## ordered Sr0.2Ca0.8O (C2/m)
rigid-ion Morse (force field) results
K0: 108 GPa

## molybdenum sulfide MoS2 (P-6m2)
GW (G₀W₀@r2SCAN) results
remark: doubtful
absorption index k at 589 nm: 0.085

## TiCu7Al5 intermetallic (Imm2)
r2SCAN results
Ti 3d contribution to N(EF) in states per eV per Ti atom: 1.47
Cu 3d contribution to N(EF) in states per eV per Cu atom: 0.090
Al 3p contribution to N(EF) in states per eV per Al atom: 0.23

## barium chromium niobium oxide BaCr2Nb2O11 (C2)
r2SCAN+U results
46 component of the elastic stiffness tensor in Voigt notation: 1.5 GPa

## nickel zirconium tin sulfide NiZrSnS3 (P21/m)
r2SCAN+rVV10 results
formation enthalpy: -1.03 eV per atom

## Ta3MoSeS7 (R3m)
r2SCAN+rVV10 results
average net Bader charge per Ta atom: 1.85 e
average net Bader charge per Mo atom: 1.21 e
average net Bader charge per Se atom: -0.49 e
average net Bader charge per S atom: -0.90 e

## W5Si3 (101) [I4/mcm]/GaF3 (01-12) [R-3c]
r2SCAN+rVV10 results
shortest interatomic distance across the interface: 2.08 Å
interface dipole potential step ΔV: -2.90 eV

## BiOBr (001) [P4/nmm]/Sb2Se3 (100) [Pnma]
r2SCAN+rVV10 results
work per unit area to separate the interface into two free surfaces: 0.220 J/m^2
shortest interatomic distance across the interface: 3.54 Å
interface dipole potential step ΔV: -0.00232 eV

## neptunium americium oxide NpAm4O10 (I4/mmm)
r2SCAN results
wavelength of the dip in reflectivity: 610 nm
R_min at the reflectivity dip: 6 %

## Y8GaTe4S3 (R-3m)
r2SCAN+rVV10 results
size of the S NMR quadrupolar coupling CQ: 1.54 MHz
highest NQR transition frequency for S: 0.827 MHz

## C5H11N13O7 (P-1)
r2SCAN+rVV10 results
first-neighbor distance r(H–O): 0.97 Å
first-neighbor distance r(H–N): 1.01 Å
first-neighbor distance r(O–N): 1.24 Å
first-neighbor distance r(C–N): 1.30 Å

## lanthanum tantalum sulfide LaTaS4 (I41/amd)
r2SCAN+rVV10 results
11 component of the elastic stiffness tensor in Voigt notation: 98.7 GPa
12 component of the elastic stiffness tensor in Voigt notation: 20.5 GPa
13 component of the elastic stiffness tensor in Voigt notation: 36.6 GPa
33 component of the elastic stiffness tensor in Voigt notation: 130 GPa
44 component of the elastic stiffness tensor in Voigt notation: 17.3 GPa
66 component of the elastic stiffness tensor in Voigt notation: 2.4 GPa

## YMgInGa intermetallic (Pmmm)
r2SCAN results
unscreened Drude plasma frequency ħω_p: 5.31 eV
smallest principal value of unscreened ħω_p: 5.22 eV
lowest plasmon energy: 12.98 eV
−ε1/ε2 at 633 nm: 0.35
opaque-surface solar absorptance α_sol: 36 %
luminous transmittance of a 10 nm thick film: 16 %

## AgCu2SbO4 (P2/c)
r2SCAN+rVV10 results
formation enthalpy: -0.88 eV per atom

## kesterite Ag2ZnSiSe4, Ag-on-Zn antisite
r2SCAN with HSE06 band edges results
(0/−) defect level above the top of the valence band: 0.34 eV
(0/−) defect level below the bottom of the conduction band: 1.63 eV

## lutetium telluride Lu8Te (P-62m)
r2SCAN results
average net Bader charge per Lu atom: 0.21 e
average net Bader charge per Te atom: -1.66 e

## BaIr2Zn3 intermetallic (Cmcm)
r2SCAN results
Ba 5d contribution to N(EF) in states per eV per Ba atom: 0.56
Ir 5d contribution to N(EF) in states per eV per Ir atom: 0.94
Zn 3d contribution to N(EF) in states per eV per Zn atom: 0.024

## Rh2VGa intermetallic (P4/mmm)
r2SCAN results
volume per atom: 13.6 Å³ per atom

## Ba2S3 (P-1)
PBEsol results
mean electronic dielectric constant ε∞: 6.363
n∞ (orientational average): 2.522

## Na2CdI4 (I-42m)
PBEsol results
theoretical direct gap Eg,dir: 3.102 eV

## YPd4Au8 intermetallic (I4/mmm)
r2SCAN results
DOS at EF: 0.30 per eV per atom

## VGa intermetallic (Cmcm), biaxially strained by +0.75% in the (001) plane
PBEsol results
volume per atom: 13.8 Å³ per atom

## FeNi2Pt6 intermetallic (Fmmm)
r2SCAN results
formation enthalpy: -0.22 eV per atom

## Sr2Ag4Sb3As (P-4m2)
r2SCAN+rVV10 results
wavelength of the dip in reflectivity: 630 nm
R_min at the reflectivity dip: 30 %